Calculated properties

DFT (r2SCAN) predicts that LiZnInF6 (P42nm) has a formation energy relative to the convex hull of 6 meV per atom, an atomisation energy per atom of 4.02 eV atom⁻¹ and a D_calc of 4.67 g/cc.
r²SCAN+U gives Li₂Cu₂F₅ (P-1, No. 2) a formation energy relative to the convex hull of 104 meV per atom and a D_calc of 4.22 g/cc.
DFT (r2SCAN) gives La₂HAsO (I-4m2, No. 119) a formation energy relative to the convex hull of 52 meV per atom, an atomisation energy per atom of 5.31 eV atom⁻¹ and a D_calc of 6.31 g/cc.
r²SCAN+U gives LiPbMoF6 (P-31c) a formation energy relative to the convex hull of 1 meV per atom, a D_calc of 5.32 g/cc and a formation energy with SOC of -2.762 eV atom⁻¹.